Within rev-vdW-DF2, SrAu2Zn2 [I4/mmm] is found to have a unit cell volume (10 atoms) of 215.7 Å³ and a volume per atom of 21.57 Å³.

SrInAlS4 [P4/nbm] was studied in HSE06, where its unit cell volume equals 358.3 Å³ and its number of formula units Z equals 2.

Na3In3RuO8 [R-3m] was studied in r2SCAN, where its unit cell volume (hexagonal axes, 45 atoms) equals 581.0 Å³ and its volume per atom equals 12.91 Å³.

NaScTiPbO6 [R3] was studied in PBEsol, where its unit cell volume (hexagonal axes) equals 361.4 Å³ and its number of formula units Z equals 3.

Within r2SCAN, Fe2Ni2Ir [C2/m] is found to have a unit cell volume (10 atoms) of 120.5 Å³ and a volume per atom of 12.05 Å³.

Within r²SCAN+rVV10, CdZn5Se3Te3 [P3m1] is found to have a unit cell volume of 314.3 Å³, a number of formula units Z of 1 and a volume per atom of 26.19 Å³.

Within r2SCAN, Rb2Ga4O7 [P-31m] is found to have a unit cell volume (13 atoms) of 160.2 Å³.

LaNiGa2 [Cmcm] was studied in r2SCAN, where its unit cell volume (16 atoms) equals 316.0 Å³.

Ag4Zn2Si2Se5S3 [P1] was studied in PBEsol, where its unit cell volume equals 354.9 Å³ and its number of formula units Z equals 1.

Within HSE06, KLi6BiO6 [R-3m] is found to have a unit cell volume (hexagonal axes, Z = 3) of 442.3 Å³.

Within PBEsol, Ru8GaGe2 [Immm] is found to have a unit cell volume of 303.6 Å³ and a number of formula units Z of 2.

Bi4Se3O4 [Amm2] was studied in PBEsol, where its unit cell volume equals 426.9 Å³ and its number of formula units Z equals 2.

Pb3HgTe4 [P4/mmm] was studied in LDA, where its unit cell volume (8 atoms) equals 249.4 Å³.

Within r2SCAN, BaWF6 [Fm-3m] is found to have a unit cell volume (32 atoms) of 755.6 Å³.

Within PBE, CsNbF6 [R-3] is found to have a unit cell volume (hexagonal axes, 24 atoms) of 490.3 Å³ and a volume per atom of 20.43 Å³.

Within r2SCAN, Cu2ZnGeTe2S2 [C2] is found to have a unit cell volume (Z = 2) of 360.3 Å³ and a volume per atom of 22.52 Å³.

K2Pb2O3 [R-3m] was studied in r2SCAN, where its unit cell volume (hexagonal axes, Z = 3) equals 476.1 Å³ and its volume per atom equals 22.67 Å³.

Ni3Sn4 [R-3m] was studied in r2SCAN, where its unit cell volume (hexagonal axes, 21 atoms) equals 382.4 Å³ and its volume per atom equals 18.21 Å³.

Mg5B2 [P-6m2] was studied in r2SCAN, where its unit cell volume equals 117.3 Å³, its number of formula units Z equals 1 and its volume per atom equals 16.76 Å³.

Within PBEsol, Nb3MoO8 [Cmmm] (remark: doubtful) is found to have a unit cell volume (24 atoms) of 275.1 Å³.

Within HSE06+D3, KLiTe [P63/mmc] is found to have a unit cell volume of 169.7 Å³ and a number of atoms in the cell of 6.

C6H6ON2S2 [P21/c] was studied in r²SCAN+rVV10, where its unit cell volume equals 761.6 Å³, its number of formula units Z equals 4 and its volume per atom equals 11.20 Å³.

Rh2CuAl3 [Cmmm] was studied in PBEsol, where its unit cell volume equals 157.4 Å³, its number of formula units Z equals 2 and its volume per atom equals 13.11 Å³.

Mg9N2Te6 [I-43m] was studied in r²SCAN+rVV10, where its unit cell volume equals 1695 Å³ and its number of formula units Z equals 4.

Within PBEsol, Nb5V [C2/m] is found to have a unit cell volume (Z = 2) of 201.6 Å³ and a volume per atom of 16.80 Å³.

Within r²SCAN+rVV10, GdBiS3 [R3c] is found to have a unit cell volume (hexagonal axes) of 797.4 Å³, a number of formula units Z of 6 and a volume per atom of 26.58 Å³.

Within BEEF-vdW, Si2S3Se [P1] is found to have a unit cell volume of 175.2 Å³ and a number of formula units Z of 1.

Ba2Ag2Pb [Immm] was studied in r2SCAN, where its unit cell volume (Z = 2) equals 320.0 Å³.

C2H6Cl5TaS [Cmc21] was studied in r²SCAN+rVV10, where its unit cell volume equals 1010 Å³ and its number of atoms in the cell equals 60.

MgRhIrAl [F-43m] was studied in r2SCAN, where its unit cell volume equals 221.4 Å³ and its number of atoms in the cell equals 16.

Within HSE06, Cr2Rh [Fd-3m] is found to have a unit cell volume (24 atoms) of 286.2 Å³.

Within PBEsol, Ag9InSn2 [P2] (remark: doubtful) is found to have a unit cell volume (12 atoms) of 217.0 Å³.